Calculated properties

Within HSE, Ag₂SnSTe₂ (Cmc2₁, #36) is found to have a median energy of the optical transitions of 4.337 eV.
Within GGA-PBEsol, BaZrO3 (I4/mcm) (+4.5% shear strain between [100] and [001]) is found to have a median energy of the optical transitions of 8.111 eV, an energy relative to the unstrained cell of 7.140 meV/atom and a shear stress of 3.658 GPa.
Within DFT-LDA, Sn3Cl2Br4 (P-3m1) is found to have a median energy of the optical transitions of 4.790 eV.
BTe (P3̄m1, #164) was studied in HSE06+BSE, where its median energy of the optical transitions equals 4.662 eV.
Ba₂Sr₂CuAgSb₂ (P4̄m2, #115) was studied in revPBE0, where its median energy of the optical transitions equals 1.937 eV.
Within mTASK, Hg₂Be₃Se₃Te₂ (Cm, #8) is found to have a median energy of the optical transitions of 5.929 eV.
K₂TiBr₄I₂ (C2/m, #12) was studied in r²SCAN, where its median energy of the optical transitions equals 4.842 eV.
Ca3In3Sn2VO14 (P321) was studied in optPBE-vdW, where its median energy of the optical transitions equals 5.557 eV.
ordered Cd₀.₆₂₅Hg₀.₃₇₅S (P3m1, #156) (P3m1 order with 38% unlike pairs) was studied in r²SCAN, where its median energy of the optical transitions equals 5.101 eV and its energy relative to the P3m1 order with 25% unlike pairs equals 0.464 meV/atom.
Mg₂La₃YO₈ (magnesium lanthanum yttrium oxide) (Amm2, #38) was studied in r²SCAN, where its median energy of the optical transitions equals 8.536 eV.